First-principles data

* Cl2CoS2 (C2/m, monoclinic): r2SCAN+rVV10 conventional cell volume (Z = 4) 405.2 Å³
* CaS3 (calcium sulfide) (Aea2, orthorhombic): SOGGA cell volume V 335.3 Å³, number of atoms in the cell 16
* ordered Rb0.5Na0.5IO3 (Pm, monoclinic): DFT-HSE06 unit cell volume 188.1 Å³, number of atoms in the cell 10
* intermetallic NiAuIn4 (P4/mmm, tetragonal): DFT (LDA) cell volume V (Z = 1) 122.1 Å³
* intermetallic Sr2RhGa (R3m, rhombohedral): r2SCAN+rVV10 unit cell volume (hexagonal axes) 388.8 Å³, number of formula units Z 3
* C2HgInO6 (R-3, rhombohedral): DFT-r2SCAN conventional cell volume (hexagonal axes, Z = 3) 392.4 Å³
* MnP-type PtSi: r2SCAN+SOC cell volume V (Z = 4) 120.3 Å³, volume per atom 15.04 Å³
* Li3InAl2Se6 (I-4): PET-MAD-S 1.6 (machine-learned potential) cell volume 1164 Å³, number of formula units Z 4
* HfSnS4 (hafnium tin sulfide) (Pc, monoclinic): MACE-MPA-0 (machine-learned potential) unit cell volume (12 atoms) 249.5 Å³
* GeOY (P4/nmm, tetragonal): DFT-r2SCAN conventional cell volume 111.0 Å³, number of atoms in the cell 6
* Au2InSn (Pmn21): DFT-PBEsol cell volume 170.0 Å³, number of formula units Z 2
* SrNiSb (strontium nickel antimonide) (P-6m2, hexagonal): DFT-r2SCAN unit cell volume 75.96 Å³, number of formula units Z 1, volume per atom 25.32 Å³
* TaMoSe4 (tantalum molybdenum selenide) (Cm, monoclinic): PBE+D3(BJ) unit cell volume (12 atoms) 242.8 Å³
* ordered PbMgS1.75Se0.25 (Cm, monoclinic): DFT (LDA) cell volume 835.0 Å³, number of atoms in the cell 32
* intermetallic Ta2NbIn (P4/mmm, tetragonal): MACE-MPA-0 (machine-learned potential) unit-cell volume 75.70 Å³, number of atoms in the cell 4
* CsLaSeTe (R3m, rhombohedral): optB88-vdW unit cell volume (hexagonal axes) 472.7 Å³, number of atoms in the cell 12, volume per atom 39.39 Å³